First-principles data

Within PET-MAD-S 1.6 (machine-learned potential), trigonal RaMgSbH in P3m1 is found to have a volume of the conventional unit cell of 111.9 Å³ and a number of atoms in the cell of 4.
Within EAM (force field), PtCu2Al in F-43m is found to have a volume of the conventional unit cell (Z = 4) of 205.2 Å³.
Within r²SCAN, monoclinic ordered Mg0.25Cd0.75S0.25Se0.75 in Cm is found to have a volume of the conventional unit cell (16 atoms) of 436.7 Å³ and a volume per atom of 27.30 Å³.
Within MACE-MPA-0 (machine-learned potential), tetragonal Ba2Sr2HfNbTi2O12 in P-4m2 is found to have a volume of the conventional unit cell (20 atoms) of 271.3 Å³.
Within PBEsol, tetragonal TiNbCN in P4/mmm is found to have a volume of the conventional unit cell (Z = 1) of 40.92 Å³.
PdSe2 in Pa-3 was studied in PBEsol, where its volume of the conventional unit cell equals 233.6 Å³ and its number of atoms in the cell equals 12.
Within r²SCAN, cubic TiNiCuZn in F-43m is found to have a volume of the conventional unit cell of 202.9 Å³ and a number of atoms in the cell of 16.
tetragonal CsAgFeF6 in P4/nmm was studied in r²SCAN+U, where its volume of the conventional unit cell (18 atoms) equals 313.4 Å³.
orthorhombic Cu2ZnHfS4 in Pmn2_1 was studied in PBEsol, where its volume of the conventional unit cell (Z = 2) equals 308.5 Å³ and its volume per atom equals 19.28 Å³.
Within PET-OMat-S (machine-learned potential), cubic NiS in Fm-3m is found to have a volume of the conventional unit cell (Z = 4) of 105.6 Å³.
LiNaO2 in P4/mmm was studied in PBEsol, where its volume of the conventional unit cell equals 43.65 Å³, its number of formula units Z equals 1 and its volume per atom equals 10.91 Å³.
Within SevenNet-l3i5 (machine-learned potential), Cu2InGaS4 in I-4 is found to have a volume of the conventional unit cell of 325.9 Å³ and a number of formula units Z of 2.